Calculated properties

When Cs3LaY2Se6 in C2/m is calculated with r2SCAN+rVV10, the electron effective mass me* at 4° from the (001) normal is 0.59 m₀ and the effective electron mass m*e (⊥ to that direction) is 0.49 m₀.
We ran r²SCAN on ordered Mo1.5W1.5Si in R-3 (2 + 2 superlattice) and found that its electronic DOS in a window of about ±0.4 eV centered on the Fermi energy is 0.434 states/eV per atom.
We ran r²SCAN on Sc4Ru3Ag in R-3m and found that its unscreened Drude plasma energy is 4.62 eV, its lowest volume plasmon energy Ep is 11.35 eV, its LSPR quality factor −ε′/ε″ (λ = 633 nm) is 0.04, its solar energy absorption of an opaque layer is 42 %, its visible light transmittance of a 10 nm film is 33 % and its spectral extent of optical hyperbolicity is 0.00 eV.
We ran r2SCANh on Ba2InSbO6 in Fm-3m and found that its ε_inf is 4.04, its minimum optical phonon frequency at q = 0 is 73 cm-1 and its frequency of the highest optical mode at the Γ point (LO–TO splitting included) is 769 cm-1.
We ran r²SCAN on wolframite-type GaTaO4 in P2/c and found that its static dielectric constant is 21.3.
We ran r2SCAN+rVV10 shifted to the HSE06 gap on RbKMnS3 in P-1 and found that its computed excess of the optical onset over the energy gap is 0.11 eV, its direct absorption onset at α = 10 μm⁻¹ is 1.79 eV, its direct absorption coefficient at 589 nm is 1.9 per μm and its maximum theoretical PV efficiency for a 0.5-micrometer-thick absorber (direct absorption only) is 27.6 %.
We ran HSE06 + spin-orbit coupling on electrons in Si7C in P-43m and found that its maximum PF/τ at room temperature with a Seebeck coefficient of at least 100 μV/K in magnitude is 1.9 ×10¹⁰ W/(m K² s), its maximum PF/τ at 600 K with a Seebeck coefficient of at least 100 μV/K in magnitude is 5.4 ×10¹⁰ W/(m K² s) and its maximum PF/τ at 900 K with a Seebeck coefficient of at least 100 μV/K in magnitude is 25 ×10¹⁰ W/(m K² s).
When ordered Ba0.5Ca0.5Cu2O3 in P2_1/m is calculated with r²SCAN (remark: doubtful: two programs disagree under PBEsol), the direction-averaged hole mass mh (harmonic mean) is 1.226 m₀.
We ran r²SCAN on NiAuGa in C2/m and found that its Ni 3d orbital occupancy per atom is 8.9, its nickel 3d band centre (filled states only, Fermi level at zero) is -1.82 eV, its Au 5d orbital occupancy per atom is 9.6, its gold 5d band centre (filled states only, Fermi level at zero) is -5.13 eV, its Ga 4s orbital occupancy per atom is 1.4 and its gallium 4s band centre (filled states only, Fermi level at zero) is -7.16 eV.
When a (100) slab of Ruddlesden-Popper Ba3Zr2S7 in I4/mmm (terminated by Ba3Zr2S7 over Ba3Zr2S7) is calculated with r2SCAN+rVV10, the surface energy σ is 0.63 J/m2.
We ran r2SCAN+rVV10 on ZnH2Cl2 in P42/mmc (remark: At 298 K the displacement of H is too large for harmonic theory to hold) and found that its F_vib including zero-point energy at 50 K is 87 meV per atom, its F_vib including zero-point energy at 100 K is 83 meV per atom, its F_vib including zero-point energy at 200 K is 66 meV per atom, its F_vib including zero-point energy at 298 K is 39 meV per atom, its F_vib including zero-point energy at 600 K is -82 meV per atom and its F_vib including zero-point energy at 1000 K is -297 meV per atom.
When KAsS3 in Immm is calculated with PET-MAD-S 1.6 (machine-learned potential), the formation energy is -0.60 eV per atom.